Computed values

Q: What does r2SCAN give for LaAg8Sn3 [No. 156]?
A: The n(Sn 5s) per atom summed over filled states is 1.7, the centre of gravity of the occupied Sn 5s states with respect to the Fermi energy is -6.86 eV, the n(Sn 5p) per atom summed over filled states is 2.8 and the centre of gravity of the occupied Sn 5p states with respect to the Fermi energy is -2.95 eV.

Task: estimate the r2SCAN+rVV10 result for Sn3Bi8 [No. 2].
Answer: n(Bi 6p) per atom summed over filled states 3.1 and centre of gravity of the occupied Bi 6p states with respect to the Fermi energy -2.71 eV

Q: What does r2SCAN give for In2ZrF11 [No. 72]?
A: The n(F 2p) per atom summed over filled states is 5.5 and the barycentre of the filled part of the F 2p band referenced to the valence band edge E_v is -1.72 eV.

Task: estimate the r2SCAN result for TiPdAu4 [No. 12].
Answer: n(Ti 3d) per atom summed over filled states 2.8, centre of gravity of the occupied Ti 3d states with respect to the Fermi energy -2.18 eV, n(Pd 4d) per atom summed over filled states 9.4, centre of gravity of the occupied Pd 4d states with respect to the Fermi energy -2.68 eV, n(Au 5d) per atom summed over filled states 9.7 and centre of gravity of the occupied Au 5d states with respect to the Fermi energy -4.80 eV